DFT results

- VHfO4 (P-421m): DFT (PBE) unit cell volume 136.1 Å³, number of atoms in the cell 12
- InGa2P3 (I-4m2): r2SCAN meta-GGA conventional cell volume 263.9 Å³, number of atoms in the cell 12
- Y3PTe2 (P-3m1): r²SCAN+rVV10 unit-cell volume (6 atoms) 160.6 Å³
- GaScCaC2 (P-4m2): DFT-LDA volume of the conventional unit cell 79.21 Å³, number of atoms in the cell 5